Ni4Pd3Pt in I4/mmm, no. 139 by DFT-r2SCAN => relative change in magnetic moment per unit volumetric strain, (dM/M)/(dV/V) 0.82, bulk modulus B 200 GPa
In6MoO12 in R-3, V on In's site by r2SCAN, against HSE06's band edges => donor ionization energy 0.82 eV, depth ΔE of the deepest defect level from the closer of Ec and Ev 0.98 eV
N2SrTi in P4/nmm, no. 129 by r2SCAN + spin-orbit coupling => valence-band spin splitting 0.00 meV, valence-band spin-splitting strength αv 0.00 eV Å, conduction-band spin splitting 0.00 meV, conduction band spin splitting parameter αc 0.00 eV Å
C6H10O3 in P32, no. 145 by rVV10 (remark: without LO-TO splitting) => top zone-centre optical mode 3309 cm⁻¹
F6MoV in R-3, no. 148 by r2SCAN+U => m*_DOS (electrons) 13 m₀, NC (300 K) 1.2e+21 cm^-3, energy of the next same-spin conduction band above the lowest conduction band 1.66 eV, separation between the spin-up and spin-down conduction band minima 1.29 eV, hole mass 6.8 m₀, valence band DOS mass 13 m₀
Cr2O24P6SbTi3 in P1, no. 1 by r2SCAN+U => modulus of rigidity (G) 40.5 GPa, Young's modulus E 105 GPa, Poisson coefficient 0.29, ρ 3.38 g cm⁻³, bulk modulus B 80.4 GPa, AU 0.52
As2CdP2Sn2Zn in C2, no. 5, +3% uniaxial strain along [001] by DFT (LDA) => calculated band gap 0.0 eV
Ruddlesden–Popper Cs2SnI2Cl2 in I4/mmm, holes by r2SCAN + spin-orbit coupling => maximum PF/τ at 300 K 5.7 ×10¹⁰ W/(m K² s), maximum PF/τ at 600 K 10 ×10¹⁰ W/(m K² s), maximum PF/τ at 900 K 14 ×10¹⁰ W/(m K² s)